Simulation summary

## Zr5Y3O3N4 [R3m, rhombohedral]
DFT-r2SCAN results
net magnetic moment: 0.0 μB per atom

## sulvanite Cu3NbSe4 [P-43m]
r2SCAN+rVV10 results
net magnetic moment: 0.0 μB per atom

## calcium manganese nitride (Ca5MnN5) [Pbcm, orthorhombic]
DFT-r2SCAN results
net magnetic moment: 0.0 μB per atom

## potassium lithium vanadium bromide (K2LiVBr6) [C2/m, monoclinic]
r2SCAN+U+rVV10 results
net magnetic moment: 0.0 μB per atom

## Nb-Pt-Cd compound Nb6PtCd [Pm-3, cubic]
DFT-r2SCAN results
net magnetic moment: 0.0 μB per atom

## yttrium cobalt germanide (Y5Co2Ge) [I4/mcm, tetragonal]
DFT-r2SCAN results
net magnetic moment: 0.0 μB per atom

## MnB4 [P21/c]
revPBE results
net magnetic moment: 0.0 μB per atom

## cadmium iron bromide (CdFe2Br8) [C2/m, monoclinic]
r2SCAN+U+rVV10 results
net magnetic moment: 0.0 μB per atom

## copper silver bismuth fluoride (CuAgBiF8) [Cm, monoclinic], -0.75% strain applied along the [100] axis
DFT-PBEsol results
net magnetic moment: 0.1 μB per atom

## KNpPuCl6 [P-31c]
r2SCAN+rVV10 results
net magnetic moment: 1.1 μB per atom

## PtBe2B2 [Pmmn]
DFT-r2SCAN results
net magnetic moment: 0.0 μB per atom

## tantalum telluride (Ta3Te2) [R32, rhombohedral]
DFT-r2SCAN results
net magnetic moment: 0.0 μB per atom